Simulation summary

crystal & symmetry & observed & theory & result \\
\hline
Tl2CaIrO6 & P2_1/c, No. 14 & - & DFT (r2SCAN) & energy above hull 32 meV/atom; cohesive energy 4.37 eV/atom; states at Fermi level 0.20 per eV per atom; unenhanced Sommerfeld coefficient 4.6 mJ/(mol K²); density 9.30 g/cm³; formation energy with spin-orbit coupling -1.319 eV/atom \\
Au6Zn2Sn & C2/m, No. 12 & - & DFT (r2SCAN) & energy above hull 73 meV/atom; cohesive energy 3.05 eV/atom; states at Fermi level 0.29 per eV per atom; unenhanced Sommerfeld coefficient 6.21 mJ/(mol K²); density 14.48 g/cm³; formation energy with spin-orbit coupling -0.083 eV/atom \\
Sc2Rh5B2Sb & P4/mbm, No. 127 & - & DFT (r2SCAN) & energy above hull 0.0 meV/atom; cohesive energy 5.89 eV/atom; states at Fermi level 0.27 per eV per atom; unenhanced Sommerfeld coefficient 6.5 mJ/(mol K²); density 8.96 g/cm³; formation energy with spin-orbit coupling -0.863 eV/atom \\
Fe3PdPt2 & Imma, No. 74 & - & DFT (r2SCAN) & energy above hull 5 meV/atom; cohesive energy 5.18 eV/atom; states at Fermi level 0.63 per eV per atom; unenhanced Sommerfeld coefficient 8.82 mJ/(mol K²); density 13.29 g/cm³; formation energy with spin-orbit coupling -0.260 eV/atom \\
Ca2Cu4AuGe3 & P-4m2, No. 115 & - & DFT (r2SCAN) & energy above hull 78 meV/atom; cohesive energy 3.85 eV/atom; states at Fermi level 0.36 per eV per atom; unenhanced Sommerfeld coefficient 8.4 mJ/(mol K²); density 7.07 g/cm³; formation energy with spin-orbit coupling -0.367 eV/atom \\
Ta2Al3 & C2/m, No. 12 & Ta2Al3 (phase not stated): formation enthalpy = -94.6 kJ/mol (298 K, Knudsen effusion mass spectrometry) & DFT (r2SCAN) & energy above hull 74 meV/atom; cohesive energy 5.61 eV/atom; states at Fermi level 0.39 per eV per atom; unenhanced Sommerfeld coefficient 4.55 mJ/(mol K²); density 8.96 g/cm³; formation energy with spin-orbit coupling -0.274 eV/atom \\
EuNi(OH)2Cl2 & P3m1, No. 156 & - & r²SCAN+U+rVV10 & energy above hull 183 meV/atom; states at Fermi level 0.76 per eV per atom; unenhanced Sommerfeld coefficient 14.40 mJ/(mol K²); density 4.46 g/cm³ \\
La2Ga3Al5 & Ibam, No. 72 & - & DFT (r2SCAN) & energy above hull 25 meV/atom; cohesive energy 3.92 eV/atom; states at Fermi level 0.52 per eV per atom; unenhanced Sommerfeld coefficient 12.1 mJ/(mol K²); density 5.00 g/cm³ \\
Sc2ZrNi3Al3 & Amm2, No. 38 & - & DFT (r2SCAN) & energy above hull 3 meV/atom; cohesive energy 4.93 eV/atom; states at Fermi level 0.62 per eV per atom; unenhanced Sommerfeld coefficient 13.05 mJ/(mol K²); density 5.14 g/cm³ \\
Pu7O12 & R-3, No. 148 & - & DFT (r2SCAN) & energy above hull 0.0 meV/atom; cohesive energy 6.52 eV/atom; states at Fermi level 1.07 per eV per atom; unenhanced Sommerfeld coefficient 47.7 mJ/(mol K²); density 11.02 g/cm³; formation energy with spin-orbit coupling -3.535 eV/atom \\
CePdGa3 & Cmcm, No. 63 & - & DFT (r2SCAN) & energy above hull 0.0 meV/atom; cohesive energy 4.09 eV/atom; states at Fermi level 0.44 per eV per atom; unenhanced Sommerfeld coefficient 5.25 mJ/(mol K²); density 7.83 g/cm³ \\
Sc5Cu4Zn & P4/mmm & - & DFT (r2SCAN) & energy above hull 1 meV/atom; cohesive energy 4.01 eV/atom; states at Fermi level 0.64 per eV per atom; unenhanced Sommerfeld coefficient 15.1 mJ/(mol K²); density 5.24 g/cm³ \\